Calculated properties

According to r2SCAN meta-GGA, IrRhFe (I4mm, #107) has a resistivity times mean free path along worst axis of 12.1 ×10⁻¹⁶ Ω m².
According to r2SCAN meta-GGA, Al6NiRh3 (P3m1, #156) has a density of states within about 0.4 eV of the Fermi level of 0.449 states/eV per atom.
According to r2SCAN meta-GGA, InRaO6I (P312, #149) (in the RaAlO6I lattice) has a static permittivity of 10.3.
At the r2SCAN+rVV10 level, TlSb3S5(010) surface (P21/c, #14) shows a surface energy of 0.33 J/m².